Simulation summary

Cr1 Ir1 Ta2 (space group P4/mmm)
functional: PBEsol+DMFT
electronic specific-heat coefficient γ: 7.048 mJ/(mol K²)

Al4 Ir3 Rh1 (space group I4/mmm), (100) surface, film thickness 4.2 Å
functional: PBEsol+DMFT
electronic specific-heat coefficient γ: 10.008 mJ/(mol K²)

TaWMo2N4 (space group Amm2)
functional: PBEsol+DMFT
electronic specific-heat coefficient γ: 9.280 mJ/(mol K²)

Cu1 Ge1 N4 P1 Zn1 (space group I$\bar{4}$)
functional: harmonic phonons in HSE06 (as a correction to r2SCAN's)
first phononic band gap edge ratio ω$_{top}$/ω$_{bottom}$ from HSE06 (1 when there is no gap): 1.11
E$_{ZPE}$ from HSE06 phonons: 86.6 meV/atom
S$_{vib}$ (298 K, HSE06): 130.4 J/(mol K)
lattice heat capacity at 298 K from HSE06 harmonic phonons: 132.0 J/(mol K)

CaCoRhAs2 (space group I-4m2)
functional: DFT (r2SCAN)
energy above the convex hull: 37 meV/atom
cohesive energy E$_{c}$: 4.31 eV/atom
DOS at E$_{F}$: 0.36 per eV per atom
band-structure Sommerfeld coefficient γ$_{band}$: 4.25 mJ/(mol K²)
ρ: 6.72 g/cc

LuNbAl4 (space group F-43m)
functional: PBEsol+DMFT
electronic specific-heat coefficient γ: 1.182 mJ/(mol K²)

Sr2AgPtO6 (space group P21/c)
functional: DFT (r2SCAN)
phonon entropy S$_{ph}$(50 K): 22 J/(mol K)
phonon entropy S$_{ph}$(100 K): 74 J/(mol K)
phonon entropy S$_{ph}$(200 K): 173 J/(mol K)
phonon entropy S$_{ph}$(298 K): 251 J/(mol K)
phonon entropy S$_{ph}$(600 K): 410 J/(mol K)
phonon entropy S$_{ph}$(1000 K): 534 J/(mol K)

ScFeGe (space group P-62m)
functional: DFT (r2SCAN)
phonon entropy S$_{ph}$(50 K): 5.7 J/(mol K)
phonon entropy S$_{ph}$(100 K): 24.9 J/(mol K)
phonon entropy S$_{ph}$(200 K): 62.7 J/(mol K)
phonon entropy S$_{ph}$(298 K): 89.4 J/(mol K)
phonon entropy S$_{ph}$(600 K): 139.8 J/(mol K)
phonon entropy S$_{ph}$(1000 K): 177.6 J/(mol K)

cubic perovskite CsMgCl3 (space group Pm-3m)
functional: DFT-PBEsol
min. optical phonon freq. at Γ (imag. as negative): 81.11 cm-1
mean clamped-ion dielectric constant: 3.097
direction-averaged CLTE at 300 K: 26.09 ×10⁻⁶ K⁻¹
Grüneisen γ(300 K): 1.792
heat capacity at 300 K under constant pressure: 123.95 J/(mol K)
entropy S at T = 298.15 K: 192.90 J/(mol K)

Cu12 Ga1 Ge3 (space group P4/mmm)
functional: DFT (r2SCAN)
energy above the convex hull: 30 meV/atom
cohesive energy E$_{c}$: 3.82 eV/atom
DOS at E$_{F}$: 0.27 per eV per atom
band-structure Sommerfeld coefficient γ$_{band}$: 10.2 mJ/(mol K²)
ρ: 8.85 g/cc

Bi4 Ni4 Zr3 (space group I$\bar{4}$2m)
functional: DFT (r2SCAN)
phonon entropy S$_{ph}$(50 K): 43 J/(mol K)
phonon entropy S$_{ph}$(100 K): 138 J/(mol K)
phonon entropy S$_{ph}$(200 K): 289 J/(mol K)
phonon entropy S$_{ph}$(298 K): 390 J/(mol K)
phonon entropy S$_{ph}$(600 K): 578 J/(mol K)
phonon entropy S$_{ph}$(1000 K): 717 J/(mol K)

CrPd6Au5 (space group P2/m)
functional: DFT (r2SCAN)
energy above the convex hull: 15 meV/atom
cohesive energy E$_{c}$: 3.89 eV/atom
DOS at E$_{F}$: 0.72 per eV per atom
band-structure Sommerfeld coefficient γ$_{band}$: 20.3 mJ/(mol K²)
ρ: 14.54 g/cc
formation enthalpy with spin-orbit coupling: -0.131 eV/atom

O7 Ru2 Sr3 (space group I4/mmm), -1% equibiaxial strain in (110)
functional: PBEsol+DMFT
electronic specific-heat coefficient γ: 62.04 mJ/(mol K²)
experiment: unstrained O7 Ru2 Sr3 (Ccce): Sommerfeld coefficient 220 mJ/(mol K²) (zero field, specific heat)

Pd5 Sc4 Zn1 (space group P4/mmm)
functional: DFT (r2SCAN)
energy above the convex hull: 15 meV/atom
cohesive energy E$_{c}$: 4.66 eV/atom
DOS at E$_{F}$: 0.51 per eV per atom
band-structure Sommerfeld coefficient γ$_{band}$: 11.9 mJ/(mol K²)
ρ: 7.56 g/cc

Mo2 N3 V1 (space group R32)
functional: DFT (r2SCAN)
direction-averaged CLTE at 300 K: 5.642 ×10⁻⁶ K⁻¹
Grüneisen γ(300 K): 1.877
heat capacity at 300 K under constant pressure: 114.96 J/(mol K)
entropy S at T = 298.15 K: 92.76 J/(mol K)

GdFeO3-type BiRhO$_{3}$
functional: DFT (r2SCAN)
phonon entropy S$_{ph}$(50 K): 12.0 J/(mol K)
phonon entropy S$_{ph}$(100 K): 35.5 J/(mol K)
phonon entropy S$_{ph}$(200 K): 81.0 J/(mol K)
phonon entropy S$_{ph}$(298 K): 118.5 J/(mol K)
phonon entropy S$_{ph}$(600 K): 196.0 J/(mol K)
phonon entropy S$_{ph}$(1000 K): 257.5 J/(mol K)

Au1 Ni4 Zr1 (space group F$\bar{4}$3m)
functional: PBEsol+DMFT
electronic specific-heat coefficient γ: 13.932 mJ/(mol K²)

As3 Ba2 Ni2 P1 V2 (space group C2)
functional: PBEsol+DMFT
electronic specific-heat coefficient γ: 74.01 mJ/(mol K²)

Al3 Ge2 Mn1 Ti3 (space group P$\bar{6}$2m)
functional: DFT (r2SCAN)
energy above the convex hull: 121 meV/atom
cohesive energy E$_{c}$: 4.41 eV/atom
DOS at E$_{F}$: 0.34 per eV per atom
band-structure Sommerfeld coefficient γ$_{band}$: 7.20 mJ/(mol K²)
ρ: 5.07 g/cc

Fe2PtPdGe2 (space group P4mm)
functional: PBEsol+DMFT
electronic specific-heat coefficient γ: 161.16 mJ/(mol K²)

Ca2 Ga1 Ni1 Pt1 (space group Imm2)
functional: PBEsol+DMFT
electronic specific-heat coefficient γ: 5.415 mJ/(mol K²)

PdCuAsO (space group P4/nmm), +1.5% biaxial strain in the (001) plane
functional: PBEsol+DMFT
electronic specific-heat coefficient γ: 9.708 mJ/(mol K²)

Sn2 V1 (space group I4/mcm)
functional: PBEsol+DMFT
electronic specific-heat coefficient γ: 9.375 mJ/(mol K²)

As1 Co1 Fe1 (space group P$\bar{6}$2m)
functional: DFT (r2SCAN)
C$_{V}$,m at 50 K: 15.9 J/(mol K)
C$_{V}$,m at 100 K: 42.0 J/(mol K)
C$_{V}$,m at 200 K: 63.3 J/(mol K)
C$_{V}$,m at 298 K: 69.3 J/(mol K)
C$_{V}$,m at 600 K: 73.5 J/(mol K)
C$_{V}$,m at 1000 K: 74.4 J/(mol K)